First-principles data

r²SCAN predicts that Sc₄CoPd (C2/c, No. 15) has a log-log slope of magnetic moment versus volume of 1.14 and a bulk modulus −V(∂P/∂V) of 67.5 GPa. r²SCAN predicts that Ta3S4 (C2/m) has a log-log slope of magnetic moment versus volume of 9.32 and a bulk modulus −V(∂P/∂V) of 121 GPa. r²SCAN predicts that NiRhPt₂ (P4/mmm, No. 123) has a log-log slope of magnetic moment versus volume of 1.89 and a bulk modulus −V(∂P/∂V) of 241 GPa.